DFT results

Crystal	Space group	Theory	Result
AuAgY	I4mm	r2SCAN	hull distance 0.0 meV atom⁻¹; crystal binding energy relative to isolated atoms 4.12 eV/atom; density of states at the Fermi level 0.36 per eV per atom; band value of the electronic specific heat coefficient 2.52 mJ/(mol K²); density ρ 10.38 g/cm^3; ΔH$_{f}$ (incl. SOC) -0.656 eV/atom
GaRhTh	P-62m	r2SCAN	hull distance 0.0 meV atom⁻¹; crystal binding energy relative to isolated atoms 5.69 eV/atom; density of states at the Fermi level 0.59 per eV per atom; band value of the electronic specific heat coefficient 4.17 mJ/(mol K²); density ρ 11.02 g/cm^3; ΔH$_{f}$ (incl. SOC) -0.966 eV/atom
In$_{4}$Au$_{5}$Mg	P1	r2SCAN	hull distance 81 meV atom⁻¹; crystal binding energy relative to isolated atoms 3.11 eV/atom; density of states at the Fermi level 0.31 per eV per atom; band value of the electronic specific heat coefficient 7.4 mJ/(mol K²); density ρ 11.52 g/cm^3; ΔH$_{f}$ (incl. SOC) -0.274 eV/atom
Zn$_{2}$Co$_{4}$La$_{3}$	C2/m	r2SCAN	hull distance 98 meV atom⁻¹; crystal binding energy relative to isolated atoms 3.81 eV/atom; density of states at the Fermi level 0.66 per eV per atom; band value of the electronic specific heat coefficient 13.95 mJ/(mol K²); density ρ 7.26 g/cm^3
Ba2HfOS3	Immm	r2SCAN	vib. entropy (50 K) 31.5 J/(mol K); vib. entropy (100 K) 87.5 J/(mol K); vib. entropy (200 K) 176.4 J/(mol K); vib. entropy (298 K) 238.0 J/(mol K); vib. entropy (600 K) 354.9 J/(mol K); vib. entropy (1000 K) 442.4 J/(mol K)
HfWMn2	P4/mmm	r2SCAN	hull distance 198 meV atom⁻¹; crystal binding energy relative to isolated atoms 5.14 eV/atom; density of states at the Fermi level 0.25 per eV per atom; band value of the electronic specific heat coefficient 2.40 mJ/(mol K²); density ρ 13.74 g/cm^3; ΔH$_{f}$ (incl. SOC) 0.050 eV/atom
Sr2PdIn7	P-4m2	r2SCAN	hull distance 71 meV atom⁻¹; crystal binding energy relative to isolated atoms 2.91 eV/atom; density of states at the Fermi level 0.36 per eV per atom; band value of the electronic specific heat coefficient 8.4 mJ/(mol K²); density ρ 6.58 g/cm^3
ScZrRh6	P63/mmc	r2SCAN	hull distance 34 meV atom⁻¹; crystal binding energy relative to isolated atoms 5.95 eV/atom; density of states at the Fermi level 0.97 per eV per atom; band value of the electronic specific heat coefficient 18.32 mJ/(mol K²); density ρ 10.4 g/cm^3